Computed values

Compound & Symmetry & Functional & Remark & Energy relative to the I4/mmm structure [meV/atom] \\
\hline
MoNi3 & Pmmm & DFT (LDA) & doubtful: it includes the strain energy of another functional's geometry & 72.82 \\